Within DFT-r2SCAN, Co<sub>3</sub>Fe<sub>2</sub>Th (#191) is found to have a unit cell volume (Z = 1) of 88.08 Å³. Within DFT-PBE, AlGaSbAs (#24) is found to have a conventional cell volume of 426.5 Å³, a number of formula units Z of 4 and a volume per atom of 26.66 Å³. Within DFT-r2SCAN, MgZr6O12 (R-3) is found to have a cell volume (hexagonal axes, Z = 3) of 669.2 Å³ and a volume per atom of 11.74 Å³. Zn<sub>2</sub>STe (#156) was studied in Stillinger-Weber (force field), where its unit cell volume equals 290.1 Å³ and its number of formula units Z equals 3. Within DFT-r2SCAN, Al<sub>3</sub>CuO<sub>6</sub> (#33) is found to have a volume of the conventional unit cell of 370.4 Å³ and a number of atoms in the cell of 40. Sr3AlN3 (Cmce) was studied in r2SCAN+rVV10, where its volume of the unit cell (56 atoms) equals 923.4 Å³ and its volume per atom equals 16.49 Å³. Within DFT-r2SCAN, Pt<sub>2</sub>IrMg<sub>3</sub> (#123) is found to have a cell volume of 90.78 Å³, a number of formula units Z of 1 and a volume per atom of 15.13 Å³. Within HSE12s, ZnCd<sub>3</sub>Se<sub>4</sub> (#160) is found to have a unit cell volume (hexagonal axes) of 658.7 Å³ and a number of formula units Z of 3. Al<sub>2</sub>InBP<sub>4</sub> (#38) was studied in DFT-PBEsol, where its volume of the unit cell (Z = 2) equals 307.1 Å³ and its volume per atom equals 19.19 Å³. Within revPBE+D3(BJ), Sb<sub>2</sub>STe<sub>2</sub> (#160) is found to have a volume of the conventional unit cell (hexagonal axes, 15 atoms) of 416.1 Å³. TaAu5 (Amm2) was studied in PET-OMat-S (machine-learned potential), where its unit cell volume equals 212.1 Å³ and its number of formula units Z equals 2. Gd<sub>4</sub>Rb<sub>3</sub>CsSe<sub>8</sub> (#166) was studied in DFT-r2SCAN, where its volume of the conventional unit cell (hexagonal axes) equals 1533 Å³, its number of atoms in the cell equals 48 and its volume per atom equals 31.95 Å³. Within r2SCAN+rVV10, C<sub>24</sub>H<sub>15</sub>F<sub>6</sub>O<sub>8</sub>BiS<sub>8</sub> (#2) is found to have a cell volume V (Z = 1) of 690.6 Å³. Within DFT-r2SCAN, Cs3ClBr2 (Immm) is found to have a unit cell volume of 563.1 Å³ and a number of atoms in the cell of 12. CuPtSr<sub>2</sub> (#160) was studied in MACE-MPA-0 (machine-learned potential), where its cell volume (hexagonal axes, Z = 3) equals 389.9 Å³. Within r2SCAN+rVV10, Zr2Nb2B3 (C2/m) is found to have a volume of the conventional unit cell (14 atoms) of 210.8 Å³. NbLuGe (#62) was studied in DFT-r2SCAN, where its cell volume (Z = 4) equals 240.2 Å³. Within DFT-r2SCAN, Fe<sub>8</sub>Ca<sub>4</sub>Na<sub>2</sub>KAs<sub>8</sub>P<sub>4</sub> (#2) is found to have a unit cell volume of 521.9 Å³, a number of atoms in the cell of 27 and a volume per atom of 19.33 Å³. WBS<sub>3</sub> (#160) was studied in HSE06+D3, where its volume of the conventional unit cell (hexagonal axes) equals 458.7 Å³ and its number of atoms in the cell equals 30. Within rev-vdW-DF2, arsenopyrite FeAsS is found to have a unit cell volume (12 atoms) of 173.9 Å³. Hf<sub>3</sub>Ge<sub>3</sub>N<sub>8</sub> (#166) was studied in SevenNet-l3i5 (machine-learned potential), where its conventional cell volume (hexagonal axes) equals 500.8 Å³, its number of formula units Z equals 3 and its volume per atom equals 11.92 Å³. Within rev-vdW-DF2, BaLaCu4 (P6/mmm) is found to have a volume of the conventional unit cell of 134.4 Å³ and a number of formula units Z of 1. SnIrLu (#189) was studied in DFT-PBEsol, where its cell volume (Z = 3) equals 178.1 Å³. Within LAK, rutile SnO<sub>2</sub> is found to have a unit-cell volume (6 atoms) of 73.41 Å³ and a volume per atom of 12.23 Å³.